Computed values

Ba$_2$AuIn$_3$ [Cm] by LDA => unit cell volume 342.4 Å³, number of formula units Z 2, volume per atom 28.54 Å³
CoBeP [Pnma] by r²SCAN => unit cell volume (Z = 4) 128.5 Å³, volume per atom 10.71 Å³
Ta$_8$Pt [I4/mmm] by r²SCAN => volume of the unit cell (18 atoms) 316.9 Å³
W5HfSi9 [Fmm2] by GGA-PBE => cell volume V (60 atoms) 864.7 Å³, volume per atom 14.41 Å³
Bi$_2$FeO$_6$ [P-3] by r²SCAN+U => unit cell volume 235.8 Å³, number of formula units Z 2, volume per atom 13.10 Å³
Tl$_5$ScS$_4$ [C2/m] by r²SCAN+rVV10 => unit cell volume 540.8 Å³, number of atoms in the cell 20
WCr$_5$ [P-1] by r²SCAN => volume of the unit cell 73.08 Å³, number of formula units Z 1, volume per atom 12.18 Å³
BiScS3 [P21/m] by r²SCAN+rVV10 => unit-cell volume (Z = 2) 243.6 Å³
MgZnSiO4 [P4122] by HSE => volume of the unit cell (28 atoms) 266.6 Å³, volume per atom 9.520 Å³
Ti$_3$Co$_2$Al$_3$ [P-62m] by r²SCAN => cell volume 117.0 Å³, number of formula units Z 1
tetragonal ZrOS [P4/nmm] by MACE-MPA-0+D3(BJ) (machine-learned potential) => volume of the unit cell (Z = 2) 81.47 Å³, volume per atom 13.58 Å³
SrCaS$_4$ [P2/c] by MACE-MPA-0 (machine-learned potential) => volume of the unit cell 299.9 Å³, number of formula units Z 2
RbGeH2 [C2] by MACE-MPA-0 (machine-learned potential) => unit-cell volume 384.9 Å³, number of atoms in the cell 16
Zr$_4$RhCo$_3$ [P4/mmm] by r²SCAN => conventional cell volume (Z = 1) 130.1 Å³
Pr$_2$Rh$_3$Ge [R-3m] by r²SCAN => volume of the conventional unit cell (hexagonal axes, 18 atoms) 337.9 Å³
Sn2AsSe [R-3m] by SCAN+rVV10 => unit cell volume (hexagonal axes, Z = 3) 300.4 Å³
TaOs$_2$ [Cmcm] by r²SCAN => cell volume (12 atoms) 184.4 Å³, volume per atom 15.37 Å³
Li2Tm2Zn15 [R-3m] by r²SCAN => cell volume V (hexagonal axes, Z = 3) 872.7 Å³
Zr$_3$Pb [P6$_3$/mmc] by PET-OMat-S (machine-learned potential) => unit-cell volume (Z = 2) 183.8 Å³
La$_6$Sn$_3$O$_2$ [I4/mmm] by r²SCAN+rVV10 => unit cell volume 635.2 Å³, number of atoms in the cell 22
Cs$_2$AsF$_5$ [I4mm] by GGA-PBEsol => unit cell volume 356.9 Å³, number of atoms in the cell 16
V$_5$Al [Cmmm] by vdW-DF-cx => cell volume (12 atoms) 162.1 Å³
Mg$_2$Zr$_2$Li [I4/mmm] by r²SCAN => unit cell volume (Z = 2) 210.8 Å³
ThSbTe [P4/nmm] by PET-OMat-S (machine-learned potential) => volume of the conventional unit cell 181.0 Å³, number of formula units Z 2
CuGaCl$_4$ [P2/m] by r²SCAN+D3(BJ) => unit cell volume 124.4 Å³, number of atoms in the cell 6
Li$_3$ScAs$_2$ [P-3m1] by r²SCAN => volume of the unit cell 95.73 Å³, number of atoms in the cell 6, volume per atom 15.96 Å³
Ta$_2$Pt$_2$SiGe [Pmn2$_1$] by HSE => unit-cell volume 185.2 Å³, number of formula units Z 2
β-brass (CuZn) by GGA-PBEsol => volume of the conventional unit cell 24.55 Å³, number of atoms in the cell 2
MnFe$_5$CoGe [Cm] by SevenNet-0 (machine-learned potential) => volume of the unit cell 184.9 Å³, number of atoms in the cell 16, volume per atom 11.56 Å³
Y$_2$Co$_2$Zn [Immm] by r²SCAN => unit cell volume (Z = 2) 186.2 Å³
Si7C [I-42m] by Tersoff (force field) => cell volume V 270.4 Å³, number of atoms in the cell 16
Be$_3$HgS$_3$Se [P3m1] by BLYP+U => unit cell volume (8 atoms) 149.3 Å³